DFT results

compound & space group & functional & remark & total spin moment [μB/formula unit] \\
\hline
trirutile Fe$_2$TeO$_6$ & - & r2SCAN & not the ground state & 8.95 \\
tetragonal GdCr$_2$Si$_2$C & P4/mmm & r2SCAN & - & 0.00 \\